Calculations on monoclinic KH₇C₃O₃ (space group C2/m, monoclinic) with r2SCAN+rVV10 yield a rigidity modulus of 8.3 GPa, a Young's modulus of 22.5 GPa, a Poisson ratio of 0.36, a mass density of 1.81 g cm⁻³, a B of 22.4 GPa and a universal anisotropy index A^U of 20. Calculations on monoclinic RbMoCl₆ (space group Cm, monoclinic) with r2SCAN+U+rVV10 yield a bulk modulus of 13 GPa. Calculations on the (210) surface of cubic Mo₃Sb (space group Pm-3n, cubic) with r2SCAN yield a surface energy per unit area of 1.9 J/m2. With r2SCAN, we obtain for monoclinic Ag₂Al₂SnS₆ (space group C2/m, monoclinic) a mean net atomic charge of Ag from Bader analysis of 0.41 e, a mean net atomic charge of Al from Bader analysis of 2.36 e, a mean net atomic charge of Sn from Bader analysis of 1.73 e and a mean net atomic charge of S from Bader analysis of -1.21 e. Calculations on SrTe(100) covered by PtSe₂(0001) with r2SCAN+rVV10 (remark: this method failed a lab check: work of separation) yield an interface separation energy of 0.39 J/m2. Calculations on orthorhombic InSb(P₂O₇)₂ (space group Pna2₁, orthorhombic) with r2SCAN yield a 5s orbital population per In atom (occupied states) of 0.5, an In 5s-band center vs. VBM (occupied states) of -6.50 eV, a 5p orbital population per In atom (occupied states) of 0.7, an In 5p-band center vs. VBM (occupied states) of -4.61 eV, a 5s orbital population per Sb atom (occupied states) of 0.7 and a Sb 5s-band center vs. VBM (occupied states) of -10.35 eV. With r2SCAN, we obtain for rhombohedral LiAlW₄Si₇N₁₆ (space group R3m, rhombohedral) a mean atomic volume of 11 Å3/atom. With SevenNet-l3i5 (machine-learned potential), we obtain for the (110) surface of CoPtNi2 (space group P4mm) (5.5 Å film) a surface energy per unit area of 2.0 J/m2. With r2SCAN, we obtain for Sc2NbGe2 (space group P4/mbm) a Sc 3d partial density of states at the Fermi level per eV per Sc atom of 0.37, a Nb 4d partial density of states at the Fermi level per eV per Nb atom of 0.59, a Ge 4s partial density of states at the Fermi level per eV per Ge atom of 0.003 and a Ge 4p partial density of states at the Fermi level per eV per Ge atom of 0.11. With r2SCAN+rVV10, we obtain for triclinic C₈H₇CoNO₅ (space group P-1, triclinic) a second-order elastic constant C24 of 2.2 GPa, a second-order elastic constant C25 of 3.6 GPa, a second-order elastic constant C26 of 9.3 GPa, a second-order elastic constant C34 of 34.2 GPa, a second-order elastic constant C35 of -6.4 GPa and a second-order elastic constant C36 of 0.7 GPa. With r2SCAN, we obtain for tetragonal Ag₅Al₂ (space group I4/mmm, tetragonal) (at 2.5 GPa) a unit-cell parameter a of 3.154 Å, a c of 22.73 Å, a mass density of 8.713 g cm⁻³ and a mean NN distance of 2.715 Å. Calculations on monoclinic SrLa₅P₆ (space group C2/m, monoclinic) with r2SCAN+rVV10 (remark: metallic, and in good metals electrons carry most of the heat) yield a bulk-to-shear modulus ratio of 2.02, a longitudinal elastic wave velocity (vl) of 4.96 km s⁻¹, a transverse acoustic velocity of 2.71 km s⁻¹, a Debye-averaged speed of sound of 3.03 km s⁻¹, a Debye temperature (ΘD) of 297 K and a minimum lattice thermal conductivity of 0.63 W/(m K). With r2SCAN, we obtain for Zr3Co6Si5 (space group Pmmn) a DOS(EF) of 0.31 per eV per atom. With optPBE-vdW, we obtain for Mo2Ga2C (space group P63/mmc) (-0.8% uniaxial strain along [0001]) a mean atomic volume of 15 Å3/atom. With r2SCAN, we obtain for triclinic Mn₃Pd₆Zn (space group P-1, triclinic) a mean net atomic charge of Mn from Bader analysis of 0.86 e, a mean net atomic charge of Pd from Bader analysis of -0.51 e and a mean net atomic charge of Zn from Bader analysis of 0.45 e. With HSE06, we obtain for monoclinic K₂Tl₂CrCl₆ (space group C2/m, monoclinic) a size of the largest magnetic moment inside any chromium atomic sphere of 3.48 μB. Calculations on triclinic C₁₃H₁₃N₅O (space group P-1, triclinic) with r2SCAN+rVV10 yield a ΔE_hull of 190 meV atom⁻¹, an E_coh per atom of 5.01 eV atom⁻¹ and a mass density of 1.53 g cm⁻³. Calculations on monoclinic Ag₂₃CdTcSb₇O₃₂ (space group C2, monoclinic) with HSE06 yield a computed band gap of 0.7 eV. With r2SCAN+rVV10, we obtain for Ca6RuSb2 (space group P-62m) a DOS(EF) of 0.33 per eV per atom. With r2SCAN+rVV10, we obtain for Cs2AgRuCl6 (space group Fm-3m) a ΔE_hull of 3 meV atom⁻¹, an E_coh per atom of 3.40 eV atom⁻¹ and a mass density of 4.38 g cm⁻³. With r2SCAN, we obtain for the (100) surface of cubic Cr₄Al₁₃Si₄ (space group F-43m, cubic) (terminated by 5 Al over Al and, on the other side, terminated by Al over 2 Si) a surface energy γ̄ (mean of top and bottom surfaces) of 1.72 J/m2 and an average tensile surface stress (τ11 + τ22)/2 of 1.2 N/m. Calculations on tetragonal La₂Ni₄ZnGe₃ (space group P-4m2, tetragonal) (on the lattice of La2Rh4ZnGe3) with TM yield an average DOS within approximately ±0.2 eV of the Fermi level of 0.759 states/eV per atom. With r2SCAN, we obtain for Ag5PS4Cl2 (space group Amm2) a second-order elastic constant C11 of 73.8 GPa, a second-order elastic constant C12 of 40.5 GPa, a second-order elastic constant C13 of 40.9 GPa, a second-order elastic constant C22 of 84.5 GPa, a second-order elastic constant C23 of 43.9 GPa and a second-order elastic constant C33 of 51.8 GPa. With mBEEF, we obtain for cubic MgHfNiCu (space group F-43m, cubic) an average DOS within approximately ±0.4 eV of the Fermi level of 0.639 states/eV per atom. With r2SCAN+U+rVV10 shifted to the HSE06 gap, we obtain for trigonal Mg₂MnI₆ (space group P-31m, trigonal) a direct absorption onset at α = 1 μm⁻¹ of 4.25 eV, a computed energy difference ΔE (absorption onset minus band gap) of 0.31 eV, a direct absorption onset at α = 10 μm⁻¹ of 4.68 eV, a direct absorption coefficient at 589 nm of 0.00 per μm and a theoretical maximum power conversion efficiency of a 0.5 μm thick solar cell from direct absorption of 0.0 %. Calculations on tetragonal ordered Sr₀.₅Ca₀.₅Cl₂ (space group I4₁/a, tetragonal) with r2SCAN+rVV10 yield a mass density of 2.83 g cm⁻³, a formation energy ΔEcp relative to the most competing phases of 31 meV atom⁻¹ and an E_coh per atom of 4.41 eV atom⁻¹. With r2SCAN+rVV10, we obtain for orthorhombic Sc₂NiS (space group Cmcm, orthorhombic) a rigidity modulus of 49 GPa and a Young's modulus of 128 GPa. With r2SCAN+rVV10 shifted to the HSE06 gap, we obtain for monoclinic C₁₄H₁₀N₂O (space group P2₁, monoclinic) a refractive index n (λ → ∞) of 1.92, an ion-clamped dielectric constant of 3.69, a refractive index at 589 nm of 2.07, a long-wavelength birefringence of 0.111, an optical birefringence at 589 nm of 0.122 and an Abbe coefficient of 5.9. Calculations on orthorhombic Hg₂CdSeS₂ (space group Cmc2₁, orthorhombic) with HSE06 + SOC yield an equilibrium electron-hole pair density of the undoped crystal at 600 K of 5.9e+15 cm⁻³ and an equilibrium electron-hole pair density of the undoped crystal at 900 K of 1.6e+17 cm⁻³. With r2SCAN+U shifted to the HSE06 gap, we obtain for triclinic MnCr₃P₆Te₂O₂₄ (space group P1, triclinic) a refractive index at 589 nm for light polarized at 31° to a of 1.91, a real part of the refractive index for E ∥ b at 589 nm of 1.94 and a refractive index at 589 nm at 40° to the c axis of 2.19. With r2SCAN+rVV10, we obtain for monoclinic K₂Ba₂O₃ (space group C2/m, monoclinic) an electron DOS mass mde of 0.58 m_0, a Nc at room temperature of 1.1e+19 cm⁻³, an energy distance from the lowest conduction band to the next of 2.45 eV, a mh of 3.1 m_0, a hole DOS mass mdh of 8.4 m_0 and an effective valence band density of states (300 K) of 6.1e+20 cm⁻³. Calculations on tetragonal BiSeO (space group I4/mmm, tetragonal) with SCAN (remark: doubtful: it includes the strain energy of another functional's geometry) yield an E_form of -0.7 eV atom⁻¹.